Computed values

CrMnCl3Br3 (space group R3)
functional: rev-vdW-DF2
magnetic moment: 0.12 μ_B/atom

FeVO4 (space group Cmcm)
functional: PBE
magnetic moment: 0.00 μ_B/atom

zinc blende aluminum antimonide
functional: r2SCAN+rVV10
magnetic moment: 0.00 μ_B/atom

Ba2La3As4 (space group R-3m)
functional: r2SCAN
magnetic moment: 0.00 μ_B/atom